Simulation summary

monoclinic RhSSe2Th4 (P2/m, No. 10) / r2SCAN+rVV10 / unit cell volume: 205.0 Å³ / number of atoms in the cell: 8
SiGe (I-4m2) / DFT (PBEsol) / volume of the unit cell: 66.78 Å³ / number of formula units Z: 2 / volume per atom: 16.70 Å³
rhombohedral Bi2O6PbSn (R3, No. 146) / MACE-MPA-0 (machine-learned potential) / unit cell volume (hexagonal axes, Z = 6): 999.1 Å³ / volume per atom: 16.65 Å³
rhombohedral Ba3La3LuO9 (R3, No. 146) / DFT (PBEsol) / cell volume (hexagonal axes, Z = 3): 887.2 Å³ / volume per atom: 18.48 Å³
trigonal CdMgO6Zn4 (P3, No. 143) / SevenNet-l3i5 (machine-learned potential) / unit cell volume (Z = 1): 156.6 Å³
tetragonal B4C2CoIr3La2 (P-4m2, No. 115) / MACE-MPA-0 (machine-learned potential) / volume of the unit cell (12 atoms): 153.3 Å³
Cd3ZnSTe3 (P3m1) / PET-MAD-S 1.6+D3(BJ) (machine-learned potential) / volume of the unit cell: 242.5 Å³ / number of formula units Z: 1
monoclinic Hf2OZr (Cc, No. 9) / r2SCAN meta-GGA / volume of the unit cell: 278.9 Å³ / number of atoms in the cell: 16
Ba3Cu3Sc3InO12 (I222) / r2SCAN+U / unit cell volume (Z = 4): 1207 Å³
orthorhombic ClF5Sr3 (Amm2, No. 38) / r2SCAN meta-GGA / cell volume (Z = 2): 291.1 Å³ / volume per atom: 16.17 Å³
tetragonal Al3NbRh2 (P4/mmm, No. 123) / r2SCAN+SOC / unit cell volume (6 atoms): 86.13 Å³ / volume per atom: 14.36 Å³
SiGe5 (P63mc) / PET-OMAD-S (machine-learned potential) / unit cell volume (12 atoms): 266.7 Å³
tetragonal CMgNi2Ru (P4/mmm, No. 123) / PET-OMat-S (machine-learned potential) / unit cell volume (Z = 1): 58.85 Å³
Mn2ClI5 (Amm2) / r2SCAN+rVV10 / cell volume V: 530.4 Å³ / number of formula units Z: 2
monoclinic AsNaPt (P2_1/c, No. 14) / r2SCAN meta-GGA / cell volume (Z = 4): 249.4 Å³
trigonal CdS2Zn (P3m1, No. 156) / MACE-MPA-0 (machine-learned potential) / unit cell volume: 92.53 Å³ / number of formula units Z: 1
tetragonal AlAu5Zn4 (P4/mmm, No. 123) / r2SCAN meta-GGA / volume of the unit cell: 156.9 Å³ / number of atoms in the cell: 10
rhombohedral K4Sb2Zn (R-3m, No. 166) / rev-vdW-DF2+U / volume of the conventional unit cell (hexagonal axes): 886.3 Å³ / number of formula units Z: 3 / volume per atom: 42.21 Å³
cubic Br6MnNiRb2 (Fm-3m, No. 225) / r2SCAN+U+rVV10 / unit-cell volume (40 atoms): 1136 Å³ / volume per atom: 28.39 Å³
cubic Ge3Y4 (I-43d, No. 220) / r2SCAN meta-GGA / unit cell volume: 692.4 Å³ / number of formula units Z: 4 / volume per atom: 24.73 Å³
calcite-type AlBO3 / PET-OMat-S (machine-learned potential) / volume of the conventional unit cell (hexagonal axes, 30 atoms): 244.2 Å³
monoclinic Br2INbO (C2/m, No. 12) / SevenNet-l3i5+D3(BJ) (machine-learned potential) / unit cell volume (20 atoms): 550.9 Å³
CoTiO3 (R-3) / DFT (PBEsol) (remark: not the ground state) / volume of the conventional unit cell (hexagonal axes, 30 atoms): 297.8 Å³
In2AlF6 (C2/m) / r2SCAN meta-GGA / unit cell volume (Z = 2): 248.4 Å³ / volume per atom: 13.80 Å³
orthorhombic BrInO (Pmmn, No. 59) / HSE06+D3 / unit-cell volume (6 atoms): 124.3 Å³
rhombohedral AlCu2Ru (R-3m, No. 166) / DFT (PBE) / unit cell volume (hexagonal axes, Z = 6): 310.9 Å³ / volume per atom: 12.96 Å³
δ′-Al3Li / HSEsol / unit cell volume (Z = 1): 64.04 Å³ / volume per atom: 16.01 Å³
HfCl2 (P63/mmc) / r2SCAN+D4 / conventional cell volume: 127.0 Å³ / number of formula units Z: 2 / volume per atom: 21.17 Å³
oP10-B4Fe / PET-OMat-S (machine-learned potential) / volume of the unit cell: 71.61 Å³ / number of formula units Z: 2
wurtzite CdO (P63mc) / r2SCAN meta-GGA / unit cell volume (Z = 2): 65.75 Å³
W2CoNi (Pmmm) / DFT (PBE) / conventional cell volume: 53.10 Å³ / number of formula units Z: 1
triclinic In2O7W (P-1, No. 2) / r2SCAN+rVV10 / cell volume (40 atoms): 502.8 Å³ / volume per atom: 12.57 Å³